Calculated properties

Pd8Ag (I4/mmm) was studied in r2SCAN meta-GGA, where its ε2 at 0.5 eV excluding the intraband (Drude) term equals 82, its ε2 at 0.75 eV excluding the intraband (Drude) term equals 51, its ε2 at 1 eV excluding the intraband (Drude) term equals 41, its ε2 at 1.25 eV excluding the intraband (Drude) term equals 31, its ε2 at 1.5 eV excluding the intraband (Drude) term equals 25 and its ε2 at 2 eV excluding the intraband (Drude) term equals 18.
ZnAlInTiO6 (R3) was studied in MACE-MPA-0 (machine-learned potential), where its elastic constant C44 equals 54.52 GPa, its ω_max(Γ) of the simulation cell equals 671.8 cm⁻¹, its ΔE_mix vs. R3 ZnIn2TiO6 and R3 ZnAl2TiO6 equals 21.94 meV/atom, its polycrystalline Poisson's ratio ν (Hill average) equals 0.304, its longitudinal sound velocity vl (polycrystalline) equals 6.291 km s⁻¹ and its isotropic aggregate VS equals 3.336 km s⁻¹.
Ce3YN4 (Cmmm) was studied in HSE06 hybrid DFT, where its calculated VBM–CBM gap equals 0.00 eV.
Lithium at an interstitial site in rock-salt BaO (in the growth limit that most favours this defect) was studied in r²SCAN with HSE06 band edges, where its formation energy in the +1 charge state with the Fermi level at the valence band maximum equals -1.65 eV and its formation energy in the 0 charge state with the Fermi level at the valence band maximum equals 1.67 eV.
Within r2SCAN meta-GGA, Mg6AuZn (I4/mmm) is found to have an elastic constant C11 of 99.3 GPa, an elastic constant C12 of 14.9 GPa, an elastic constant C13 of 47.7 GPa, an elastic constant C33 of 39.3 GPa, an elastic constant C44 of 41.8 GPa and an elastic constant C66 of 13.4 GPa.
VBrCl2 (P-1) was studied in HSE06 hybrid DFT, where its largest sphere-integrated V moment magnitude equals 1.72 Bohr magnetons.
BeInAlS4 (I-4) was studied in r2SCAN meta-GGA, where its mean net atomic charge of Be from Bader analysis equals 1.68 e, its mean net atomic charge of In from Bader analysis equals 1.37 e, its mean net atomic charge of Al from Bader analysis equals 2.34 e and its mean net atomic charge of S from Bader analysis equals -1.35 e.
A (51-1) slab of V8Cr2Ir (C2/m) (V8Cr2Ir termination above V8Cr2Ir) was studied in r2SCAN meta-GGA, where its mean in-plane tensile surface stress equals 3.2 N/m.
Within r²SCAN+rVV10, RbAg3TeSe (C2/m) is found to have an EFG tensor eigenvalue Vzz for Rb of -1.98 ×10²¹ V/m², a quadrupole asymmetry parameter for rubidium of 0.36, a magnitude of e²qQ/h at the Rb site of 6.40 MHz, a position of the highest-frequency peak in the rubidium NQR spectrum of 3.26 MHz, an EFG tensor eigenvalue Vzz for Te of 15.9 ×10²¹ V/m² and a quadrupole asymmetry parameter for tellurium of 0.46.
Within r2SCAN meta-GGA, AgPN2 (I-42d) is found to have a formation enthalpy of -0.17 eV/atom.
Within phonons at Γ and the response to a field (r²SCAN+rVV10), InSnTe3 (R-3) (temperature: 900, bands: hse06, carriers: electrons, doping: 19) is found to have a total (electronic + ionic) dielectric constant passed to AMSET of 19.4 and an effective polar-mode energy Epo of 16 meV.
ordered InTe0.5S0.5 (R3m) was studied in optB86b-vdW, where its formation enthalpy equals -0.38 eV/atom.
hexagonal Nb2GaC(0001) on top of hexagonal Hf(0001) was studied in r²SCAN+rVV10, where its work of interfacial separation equals 4.65 J/m^2, its shortest interatomic distance across the interface equals 3.08 Å and its Φ(Nb2GaC) − Φ(Hf) equals 0.115 eV.
Within r2SCAN meta-GGA, TlYbF3 (Pm-3m) (remark: 4f levels left out) is found to have a hole effective mass (harmonic mean over directions) of 1.149 mₑ and a median optical transition energy E_med of 8.445 eV.
Within HSE06 hybrid DFT, LiZrPtGa (F-43m) is found to have an E_onset (α = 10 μm⁻¹) of 2.417 eV, a reflectivity at 589 nm of 42.48 %, a refractive index n (λ = 589 nm) of 4.744, a refractive index n (λ = 193 nm) of 2.551 and an optical extinction coefficient at a wavelength of 193 nm of 2.547.
Within r2SCAN meta-GGA, Mg2ScTa3N6 (C2/m) is found to have a ratio of absorption cross-section to particle volume for a small sphere suspended in water at wavelengths of 400 to 700 nm of 27 μm²/μm³ and a ratio of absorption cross-section to particle volume for a small sphere suspended in water at wavelengths of 700 to 1350 nm of 8.4 μm²/μm³.
Within r2SCAN meta-GGA, Sc2Mg3Ni2 (Cmmm) is found to have a net magnetization of 0.00 μ_B/atom.
Within r²SCAN + spin-orbit coupling, Sc6MnRh5 (Immm) is found to have a magnetocrystalline anisotropy energy per unit volume of 0.045 MJ/m³, a magnetocrystalline energy of 0.057 meV per magnetic atom, a magnetocrystalline anisotropy field μ₀H_A of 0.48 T, a magnetic hardness parameter √(K/(μ₀M_s²)) of 1.01, a BH_max limit of 11 kJ/m³ and a spin magnetisation of 0.23 T.
Within r2SCAN meta-GGA, Co5Rh (Cmmm) is found to have an ε2 at 3 eV excluding the intraband (Drude) term of 16 and an ε2 at 5 eV excluding the intraband (Drude) term of 5.0.
Bi2CdGeO6 (Pbcn) was studied in r2SCAN meta-GGA (remark: without LO-TO splitting), where its highest phonon wavenumber at q = 0 (without LO–TO splitting) equals 770 cm⁻¹.
Within r²SCAN + spin-orbit coupling, Ag2Sc2SnS6 (C2/m) is found to have a SOC-corrected r2SCAN band gap of 0.91 eV.
BaAgScSeS2 (Cmcm) was studied in r2SCAN meta-GGA, where its occupied Se 4p band center relative to the valence band maximum equals -2.67 eV, its number of electrons in occupied 3p states per S atom equals 5.1 and its occupied S 3p band center relative to the valence band maximum equals -2.49 eV.
C6H12CaO12Zn (C2/c) was studied in r²SCAN+rVV10, where its in-plane conduction-band effective mass equals 1.8 mₑ, its electron DOS mass mde equals 1.7 mₑ, its CB effective density of states at 300 K equals 5.4e+19 cm⁻³, its ΔE to next CB equals 0.00 eV, its effective hole mass equals 15 mₑ and its in-plane hole effective mass equals 12 mₑ.
MgPd5Ga2 (I4/mmm) was studied in HISS, where its electronic density of states near the Fermi level (within about 0.2 eV) equals 0.275 states/eV per atom.
Within optB88-vdW, iron incorporated on the germanium sublattice in ScGeNbO6 (P42nm) (25% Fe-doped) (remark: doubtful: the moment doesn't fit the electron count, so bands are partly filled on this k-mesh) is found to have a total spin moment ms of the cell of 3.331 Bohr magnetons and a largest local spin magnetic moment μ_spin of 2.630 Bohr magnetons.
Within HSE06 hybrid DFT, Cr4SnGeN2 (P-6m2) is found to have a calculated VBM–CBM gap of 0.00 eV.
Within r2SCAN meta-GGA, TiTaNb6 (Amm2) is found to have an orbital-resolved DOS at EF for Ti 3d (eV⁻¹ per Ti atom) of 1.71, an orbital-resolved DOS at EF for Ta 5d (eV⁻¹ per Ta atom) of 1.03 and an orbital-resolved DOS at EF for Nb 4d (eV⁻¹ per Nb atom) of 1.11.
Within r2SCAN meta-GGA, UIr3B2 (P6/mmm) is found to have a net magnetization of 0.00 μ_B/atom.
Within r2SCAN meta-GGA, tantalum incorporated on the zirconium site in glassy O-Zr (33.3 at.% Zr, balance O) (site-averaged, EF at the VBM, relative to bcc Ta and ω-Zr) (remark: the same calculation in HSE06 failed its lab check; a learned potential made the glass) is found to have an E_f (q = +1) of -0.70 eV, an E_f (q = 0) of 2.86 eV and an E_f (q = -1) of 6.68 eV.
Ba4Ag4Si2Te9 (Pbam) was studied in r²SCAN and r²SCAN+rVV10, where its max. polar LO freq. equals 374 cm⁻¹.
Within r²SCAN+rVV10, C8H12N2O4 (P-1) is found to have an electron effective mass along the a axis of 2.6 mₑ.
Within r2SCAN meta-GGA, ordered Mg0.5Zn0.5Se (P-4m2) (4/4 superlattice) is found to have a Tr(κL)/3 at 300 K of 11.95 W/(m K), a lattice thermal conductivity κ⊥ (normal to c) at 300 K of 13.21 W/(m K), a c-axis component of the lattice thermal conductivity tensor at 300 K of 9.423 W/(m K) and a κl,avg (300 K, no isotope scattering) of 12.68 W/(m K).